| formula | space group | system | functional | input longitudinal modulus for the AMSET calculation [GPa] |
|---|---|---|---|---|
| monoclinic Ba<sub>2</sub>SrUO<sub>6</sub> | P2<sub>1</sub>/c | - | strained cells' stresses (r²SCAN) | 152 |
| trigonal CuScTe<sub>2</sub> | P3m1 | temperature: 900, bands: hse06, carriers: electrons, doping: 19 | strained cells' stresses (r²SCAN) | 94 |